Simulation summary

r²SCAN+rVV10 predicts that cubic perovskite RbPbCl3 [Pm-3m] has a magnetic moment of 0.00 μB per formula unit. DFT (r2SCAN) gives Tl3Ca2OsO6 [C2/m] a magnetic moment of 0.00 μB per formula unit.